Simulation summary

* DyRh3Si2 (P6/mmm): DFT-r2SCAN ρ × λ (worst axis) 40.0 ×10⁻¹⁶ Ω m²
* AlRh6Ti (P4/mmm): DFT-r2SCAN ρ × λ (worst axis) 10.6 ×10⁻¹⁶ Ω m²
* Mo4VNb (P4/mmm): DFT-r2SCAN ρ × λ (worst axis) 12.5 ×10⁻¹⁶ Ω m²
* CuSc2Si (Amm2): DFT-r2SCAN ρ × λ (worst axis) 42.7 ×10⁻¹⁶ Ω m²
* Ir8Rh (I4/mmm): DFT-r2SCAN ρ × λ (worst axis) 4.62 ×10⁻¹⁶ Ω m²
* Ga2Ca5As (I4/mcm): DFT-r2SCAN ρ × λ (worst axis) 70.3 ×10⁻¹⁶ Ω m², transport spin polarization 34 %
* ScAgZn4 (P6/mmm): DFT-r2SCAN ρ × λ (worst axis) 15.0 ×10⁻¹⁶ Ω m²
* MnCr2V8 (C2/m): DFT-r2SCAN ρ × λ (worst axis) 13.2 ×10⁻¹⁶ Ω m²